Calculated properties

Compound & Space group & Theory & Result \\
\hline
ZrWN₂ & P6̄m2, no. 187 & PW91 & cell volume (Z = 1) 51.65 Å³ \\
HgSnS & Pmn21 & r2SCAN meta-GGA & unit cell volume (Z = 2) 175.0 Å³; volume per atom 29.17 Å³ \\
URu₂B₂C & I4/mmm, no. 139 & r2SCAN meta-GGA & cell volume 148.2 Å³; number of formula units Z 2 \\
HgZn₃S₃Te & P3m1, no. 156 & DFT (PBEsol) & volume of the unit cell 182.9 Å³; number of atoms in the cell 8 \\
CdO & Fm3̄m, no. 225 & PET-MAD-S 1.6 (machine-learned potential) & unit cell volume 104.1 Å³; number of formula units Z 4 \\
Hf3TiAl2C2 & P3m1 & DFT (PBEsol) & unit-cell volume 125.2 Å³; number of formula units Z 1 \\
CaLu₂ZrTe₆ & C2/m, no. 12 & r2SCAN+rVV10 & volume of the unit cell (20 atoms) 666.0 Å³ \\
Ni₂GeSi & P2₁, no. 4 & DFT (PBE) & unit cell volume 99.57 Å³; number of formula units Z 2 \\
cotunnite-type PbBr₂ & - & rev-vdW-DF2 & unit cell volume 367.1 Å³; number of formula units Z 4 \\
SrAlO(BO₃) & Cccm, no. 66 & r2SCAN meta-GGA & cell volume (56 atoms) 798.0 Å³ \\
GaAlAsP & R3m, no. 160 & HSE06+D3 & unit-cell volume (hexagonal axes) 250.9 Å³; number of atoms in the cell 12 \\
Ba₂Ag₃HgGa₆ & P6̄m2, no. 187 & r2SCAN meta-GGA & cell volume V 264.1 Å³; number of formula units Z 1 \\
Ti₄C₅ & I4/m, no. 87 & MACE-MPA-0 (machine-learned potential) & unit cell volume (Z = 2) 199.8 Å³ \\
Ga₄As₃Bi & P4̄3m, no. 215 & PBEsol+D3 & cell volume (8 atoms) 196.6 Å³ \\
Ga2Al5P4Bi3 & R3m & PET-MAD-S 1.6 (machine-learned potential) & conventional cell volume (hexagonal axes, Z = 3) 1051 Å³ \\
Li₂Hg & P6/mmm, no. 191 & r2SCAN meta-GGA & volume of the conventional unit cell (Z = 1) 51.27 Å³ \\
half-Heusler YNiSb & - & r2SCANh & unit cell volume 252.1 Å³; number of atoms in the cell 12 \\
YHf₂Zr₁₀C₈O₈ & R3̄m, no. 166 & r2SCAN meta-GGA & volume of the unit cell (hexagonal axes) 1210 Å³; number of atoms in the cell 87 \\
Th2AsI2 & P-3m1 & r2SCAN+rVV10 & unit-cell volume 169.7 Å³; number of atoms in the cell 5 \\
MnSe & P6₃/mmc, no. 194 & PET-OMat-S (machine-learned potential) & volume of the conventional unit cell 76.52 Å³; number of atoms in the cell 4 \\
Heusler Ni₂NbAl & - & r2SCAN meta-GGA & cell volume 210.4 Å³; number of atoms in the cell 16; volume per atom 13.15 Å³ \\
ZrCoP & F-43m & DFT-LDA & unit-cell volume 175.4 Å³; number of atoms in the cell 12; volume per atom 14.62 Å³ \\
NiCoAs₂S₂ & P2₁, no. 4 & r2SCAN meta-GGA & cell volume 178.7 Å³; number of formula units Z 2 \\
Rb₂TeO₃ & P321, no. 150 & DFT (PBEsol) & unit-cell volume 271.5 Å³; number of atoms in the cell 12; volume per atom 22.63 Å³ \\
In & P63/mmc & DFT (PBE) & unit cell volume (4 atoms) 110.2 Å³ \\
Sr₅SeS₄ & I4/mmm, no. 139 & r2SCAN meta-GGA & volume of the unit cell 565.2 Å³; number of formula units Z 2; volume per atom 28.26 Å³ \\
Sr₂ZrSnO₆ & Pmm2, no. 25 & SevenNet-l3i5 (machine-learned potential) & conventional cell volume 143.8 Å³; number of formula units Z 1; volume per atom 14.38 Å³ \\
TaVO₅ & Pmc2₁, no. 26 & DFT (PBEsol) & unit cell volume (14 atoms) 216.1 Å³; volume per atom 15.43 Å³ \\
Ni2In-type SrF2 & P63/mmc & DFT-LDA & cell volume 78.10 Å³; number of formula units Z 2 \\
TlBiOF₂ & P2₁/m, no. 11 & r2SCAN meta-GGA & unit cell volume (10 atoms) 200.2 Å³ \\
Ti₃Rh₂Pt₂ & C2/m, no. 12 & SG4 & unit cell volume 206.2 Å³; number of formula units Z 2 \\
InGaSe2 & P-6m2 & r2SCAN+rVV10 & cell volume V (8 atoms) 215.8 Å³; volume per atom 26.98 Å³ \\